At the r2SCAN and r2SCAN+rVV10 level, InAlSnF₆ (Cm, No. 8) (remark: signs depend on the cell's orientation) shows a Pockels coefficient (r62) of -6.04 pm/V, a Pockels coefficient (r13) of 5.01 pm/V, a Pockels coefficient (r11) of -4.54 pm/V, a Pockels coefficient (r42) of -3.83 pm/V, a Pockels coefficient (r23) of -2.12 pm/V and a Pockels coefficient (r33) of 2.04 pm/V.